1. Ag₅PO₄Te [P4/nmm]: r2SCAN heat capacity at constant volume (50 K) 102 J/(mol K), heat capacity at constant volume (100 K) 158 J/(mol K), heat capacity at constant volume (200 K) 204 J/(mol K), heat capacity at constant volume (298 K) 227 J/(mol K), heat capacity at constant volume (600 K) 256 J/(mol K), heat capacity at constant volume (1000 K) 267 J/(mol K)
2. Ni3Ge2 [Pmmn]: r2SCAN, harmonic upper-to-lower edge frequency ratio of the lowest phonon band gap (r2SCAN, 1 if no gap) 1, phonon zero-point energy computed with the r2SCAN functional 33.2 meV per atom, entropy of lattice vibrations at 298 K at the r2SCAN level 159.5 J/(mol K)
3. RhW(101) surface [P4/mmm], t_film = 4.5 Å: PBEsol+DMFT Sommerfeld coefficient 5.842 mJ/(mol K²)
4. Ca5Au2 [C2/c]: r2SCAN E above hull 0.0 meV per atom, atomisation energy per atom 3.04 eV/atom, Fermi-level density of states 0.76 per eV per atom, unenhanced Sommerfeld coefficient γ 12.60 mJ/(mol K²), mass density 4.45 g/cc, spin-orbit-corrected formation energy per atom -0.587 eV/atom
5. NiGeB₂O₆ [R-3]: r2SCAN+U S_vib(50 K) 3 J/(mol K), S_vib(100 K) 18 J/(mol K), S_vib(200 K) 67 J/(mol K), S_vib(298 K) 118 J/(mol K), S_vib(600 K) 244 J/(mol K), S_vib(1000 K) 357 J/(mol K)
6. KH₃Cl₄ [R-3c]: r2SCAN S_vib(50 K) 52.0 J/(mol K), S_vib(100 K) 115.2 J/(mol K), S_vib(200 K) 197.6 J/(mol K), S_vib(298 K) 254.4 J/(mol K), S_vib(600 K) 366.4 J/(mol K), S_vib(1000 K) 456.8 J/(mol K)
7. PaCe₂Rb₃Te₆ [C2/m]: r2SCAN+rVV10 E above hull 11 meV per atom, atomisation energy per atom 4.24 eV/atom, Fermi-level density of states 0.66 per eV per atom, unenhanced Sommerfeld coefficient γ 18.7 mJ/(mol K²), mass density 5.39 g/cc, spin-orbit-corrected formation energy per atom -1.473 eV/atom
8. AlCuIrNb [F-43m]: PBEsol wavenumber of the lowest-lying optical phonon at the Brillouin zone centre (negative if imaginary) 97.81 1/cm, linear CTE α_avg (300 K) 11.20 10⁻⁶/K, Grüneisen parameter at room temperature 2.705, isobaric heat capacity Cp at room temperature 95.52 J/(mol K), entropy at 298.15 K 142.64 J/(mol K)
9. SrLaRu2Si2 [P4mm]: PBEsol+DMFT Sommerfeld coefficient 9.942 mJ/(mol K²)
10. Zn₃Ni₂Ca [P6/mmm]: r2SCAN E above hull 0.0 meV per atom, atomisation energy per atom 2.94 eV/atom, Fermi-level density of states 0.50 per eV per atom, unenhanced Sommerfeld coefficient γ 7.14 mJ/(mol K²), mass density 6.37 g/cc
11. Nb₄Ta₄Ti₃ [C2/m]: r2SCAN E above hull 31 meV per atom, atomisation energy per atom 6.48 eV/atom, Fermi-level density of states 1.45 per eV per atom, unenhanced Sommerfeld coefficient γ 37.7 mJ/(mol K²), mass density 10.52 g/cc, spin-orbit-corrected formation energy per atom 0.024 eV/atom
12. Al₂₀Ga₄Fe₇ [Pm-3]: r2SCAN, harmonic upper-to-lower edge frequency ratio of the lowest phonon band gap (r2SCAN, 1 if no gap) 1, phonon zero-point energy computed with the r2SCAN functional 47.8 meV per atom, entropy of lattice vibrations at 298 K at the r2SCAN level 756 J/(mol K)
13. GaRu₃Mo₂ [P4/mmm]: r2SCAN E above hull 85 meV per atom, atomisation energy per atom 5.58 eV/atom, Fermi-level density of states 0.83 per eV per atom, unenhanced Sommerfeld coefficient γ 11.70 mJ/(mol K²), mass density 10.99 g/cc
14. AgIrO4 [P-1]: r2SCAN E above hull 58 meV per atom, atomisation energy per atom 4.05 eV/atom, Fermi-level density of states 0.29 per eV per atom, unenhanced Sommerfeld coefficient γ 4.08 mJ/(mol K²), mass density 8.23 g/cc, spin-orbit-corrected formation energy per atom -0.512 eV/atom
15. Co₃ScB₂ [P6/mmm], uniaxially strained by +2% along [11-20]: PBEsol+DMFT Sommerfeld coefficient 8.778 mJ/(mol K²)
16. V₄PbO₉ [P4/n]: harmonic phonons (r2SCAN+U, with PBEsol+U's Born charges) ratio of upper to lower edge of the lowest phonon band gap (r2SCAN+U, 1 if no gap) 1.39, phonon zero-point energy EZP from r2SCAN with a Hubbard U correction 71.6 meV per atom, vibrational contribution to the entropy at T = 298 K from r2SCAN with a Hubbard U correction 281 J/(mol K), phonon heat capacity at 298 K in the harmonic approximation (r2SCAN+U) 259 J/(mol K)
17. GeSi [P-6m2]: r2SCAN heat capacity at constant volume (50 K) 8.6 J/(mol K), heat capacity at constant volume (100 K) 20.8 J/(mol K), heat capacity at constant volume (200 K) 36.4 J/(mol K), heat capacity at constant volume (298 K) 42.8 J/(mol K), heat capacity at constant volume (600 K) 48.0 J/(mol K), heat capacity at constant volume (1000 K) 49.2 J/(mol K)
18. SnPd₃Sb₂ [P2₁/m]: r2SCAN E above hull 80 meV per atom, atomisation energy per atom 3.82 eV/atom, Fermi-level density of states 0.44 per eV per atom, unenhanced Sommerfeld coefficient γ 6.18 mJ/(mol K²), mass density 9.27 g/cc, spin-orbit-corrected formation energy per atom -0.371 eV/atom
19. Sn₂PtCs [Cmcm]: r2SCAN E above hull 30 meV per atom, atomisation energy per atom 3.70 eV/atom, Fermi-level density of states 0.43 per eV per atom, unenhanced Sommerfeld coefficient γ 4.08 mJ/(mol K²), mass density 7.47 g/cc, spin-orbit-corrected formation energy per atom -0.463 eV/atom
20. AuPdO₂ [R-3m], lattice parameters set to PdGaO₂ values: PBEsol+DMFT (remark: doubtful: the result may have an error that comes from the set-up or the analysis) Sommerfeld coefficient 7.096 mJ/(mol K²)
21. ordered Mg₀.₅Zn₀.₅Se [P3m1]: r2SCAN+rVV10 S_vib(50 K) 9.0 J/(mol K), S_vib(100 K) 25.0 J/(mol K), S_vib(200 K) 50.8 J/(mol K), S_vib(298 K) 68.8 J/(mol K), S_vib(600 K) 102.4 J/(mol K), S_vib(1000 K) 127.6 J/(mol K)
22. shandite SnInCo₃S₂: r2SCAN S_vib(50 K) 18.9 J/(mol K), S_vib(100 K) 63.0 J/(mol K), S_vib(200 K) 143.5 J/(mol K), S_vib(298 K) 202.3 J/(mol K), S_vib(600 K) 317.8 J/(mol K), S_vib(1000 K) 405.3 J/(mol K)
23. ZnRh₂La₂ [C2/c]: PBEsol+DMFT Sommerfeld coefficient 6.150 mJ/(mol K²)
24. IrZnTeO₆ [P-31c]: r2SCAN heat capacity at constant volume (50 K) 25.2 J/(mol K), heat capacity at constant volume (100 K) 65.7 J/(mol K), heat capacity at constant volume (200 K) 129.6 J/(mol K), heat capacity at constant volume (298 K) 167.4 J/(mol K), heat capacity at constant volume (600 K) 207.0 J/(mol K), heat capacity at constant volume (1000 K) 217.8 J/(mol K)
25. Al₆Ni₅Co [Cmmm]: r2SCAN E above hull 4 meV per atom, atomisation energy per atom 4.78 eV/atom, Fermi-level density of states 0.36 per eV per atom, unenhanced Sommerfeld coefficient γ 10.1 mJ/(mol K²), mass density 6.06 g/cc
26. Ba₃BP₃O₁₂ [Ibca]: r2SCAN S_vib(50 K) 46 J/(mol K), S_vib(100 K) 127 J/(mol K), S_vib(200 K) 266 J/(mol K), S_vib(298 K) 378 J/(mol K), S_vib(600 K) 631 J/(mol K), S_vib(1000 K) 849 J/(mol K)
27. BiAgO₃ [C2/m]: r2SCAN E above hull 60 meV per atom, atomisation energy per atom 3.40 eV/atom, Fermi-level density of states 0.08 per eV per atom, unenhanced Sommerfeld coefficient γ 0.90 mJ/(mol K²), mass density 7.92 g/cc, spin-orbit-corrected formation energy per atom -0.570 eV/atom; vs expt.: BiAgO3 (ilmenite-type, R-3): density = 8.18 g/cm³ (296 K, from unit cell, neutron powder diffraction)
28. PtAl with 1 of 12 Pt atoms replaced by Pd and 6 of 12 Al atoms by Ga: r2SCAN relative volume change upon formation from the pure elements -10.6 %, enthalpy of formation -0.894 eV/atom, decomposition energy (compound minus competing phases) -0.0025 eV/atom
29. GaAl₂ZnTi₂ [P2/m]: PBEsol+DMFT Sommerfeld coefficient 7.668 mJ/(mol K²)
30. TlCd₂Pd₅ [I4/mmm]: r2SCAN, harmonic, at constant volume CV(298 K) from r2SCAN harmonic phonons 193.6 J/(mol K)
31. AuVNb [Fmm2]: r2SCAN E above hull 90 meV per atom, atomisation energy per atom 4.91 eV/atom, Fermi-level density of states 0.64 per eV per atom, unenhanced Sommerfeld coefficient γ 4.56 mJ/(mol K²), mass density 11.55 g/cc, spin-orbit-corrected formation energy per atom -0.095 eV/atom
32. GaHg₂AgS₄ [I-42m]: r2SCAN, harmonic upper-to-lower edge frequency ratio of the lowest phonon band gap (r2SCAN, 1 if no gap) 1.35, phonon zero-point energy computed with the r2SCAN functional 31.3 meV per atom, entropy of lattice vibrations at 298 K at the r2SCAN level 317.6 J/(mol K)